Task: estimate the r²SCAN result for Cs4Li4Cu2Ga2Se5S3 (C2).
Answer: rigidity modulus 18 GPa and elastic modulus 44 GPa

Task: estimate the r2SCAN+rVV10 result for Y4BiAs2Te (P2/m).
Answer: rigidity modulus 48.0 GPa, elastic modulus 118 GPa, Poisson ratio (ν) 0.23, D_calc 6.45 g/cm³, incompressibility K 73.8 GPa and Ranganathan–Ostoja-Starzewski anisotropy index 0.82

Q: What does r²SCAN give for Ti2PdZn (I4/mmm)?
A: The rigidity modulus is 43.8 GPa, the elastic modulus is 119 GPa, the Poisson ratio (ν) is 0.35, the D_calc is 7.20 g/cm³, the incompressibility K is 133 GPa and the Ranganathan–Ostoja-Starzewski anisotropy index is 2.5.

Task: estimate the r²SCAN result for Ca2ZnAl7 (P-4m2).
Answer: rigidity modulus 33.8 GPa, elastic modulus 85.9 GPa, Poisson ratio (ν) 0.27, D_calc 2.70 g/cm³, incompressibility K 61.4 GPa and Ranganathan–Ostoja-Starzewski anisotropy index 0.50

Q: What does r2SCAN+rVV10 give for Cu7Ag3 (P4/mmm)?
A: The rigidity modulus is 30 GPa and the elastic modulus is 85 GPa.

Q: What does r2SCAN+U give for Mg4Mo2O9 (C2/c)?
A: The rigidity modulus is 72 GPa and the elastic modulus is 188 GPa.

Q: What does r2SCAN+rVV10 give for C9H17NO4 (P21)?
A: The rigidity modulus is 8.3 GPa, the elastic modulus is 20.8 GPa, the Poisson ratio (ν) is 0.25, the D_calc is 1.42 g/cm³, the incompressibility K is 13.7 GPa and the Ranganathan–Ostoja-Starzewski anisotropy index is 1.5.

Q: What does r²SCAN give for Ba2CaC6O6N6 (R-3)?
A: The rigidity modulus is 24.9 GPa, the elastic modulus is 65.4 GPa, the Poisson ratio (ν) is 0.32, the D_calc is 3.63 g/cm³, the incompressibility K is 49.4 GPa and the Ranganathan–Ostoja-Starzewski anisotropy index is 4.7.

Task: estimate the r²SCAN result for Ba2Pd(AsO4)2 (C2/m).
Answer: rigidity modulus 21 GPa and elastic modulus 55 GPa

Task: estimate the r2SCAN+rVV10 result for Li2B2O4(OH)4 (P21/c).
Answer: rigidity modulus 25.1 GPa, elastic modulus 63.0 GPa, Poisson ratio (ν) 0.26, D_calc 2.09 g/cm³, incompressibility K 40.3 GPa and Ranganathan–Ostoja-Starzewski anisotropy index 3.3
In the lab, Li2B2O4(OH)4 (P21/c) shows a density of 1.97 g/cm³ (measured density).

Task: estimate the r²SCAN result for Ca2IrO3 (Immm).
Answer: rigidity modulus 63 GPa and elastic modulus 162 GPa

Task: estimate the r2SCAN+rVV10 result for KHgSbS3 (C2/c).
Answer: rigidity modulus 11.1 GPa, elastic modulus 28.6 GPa, Poisson ratio (ν) 0.28, D_calc 4.80 g/cm³, incompressibility K 21.2 GPa and Ranganathan–Ostoja-Starzewski anisotropy index 1.3

Task: estimate the r²SCAN result for Ca2PtGa2 (C2/m).
Answer: rigidity modulus 24.2 GPa, elastic modulus 63.4 GPa, Poisson ratio (ν) 0.31, D_calc 6.09 g/cm³, incompressibility K 54.4 GPa and Ranganathan–Ostoja-Starzewski anisotropy index 0.61

Task: estimate the r²SCAN result for CoPd2H2 (R-3m).
Answer: rigidity modulus 55 GPa and elastic modulus 149 GPa

Task: estimate the r²SCAN result for Sc5RhZn4 (P4/mmm).
Answer: rigidity modulus 45.4 GPa, elastic modulus 117 GPa, Poisson ratio (ν) 0.29, D_calc 5.41 g/cm³, incompressibility K 91.4 GPa and Ranganathan–Ostoja-Starzewski anisotropy index 1.4

Q: What does r²SCAN give for LuInO3 (Pnma)?
A: The rigidity modulus is 62.8 GPa, the elastic modulus is 167 GPa, the Poisson ratio (ν) is 0.33, the D_calc is 8.90 g/cm³, the incompressibility K is 156 GPa and the Ranganathan–Ostoja-Starzewski anisotropy index is 0.73.
In the lab, LuInO3 (P63cm) shows a density of 8.3 g/cm³.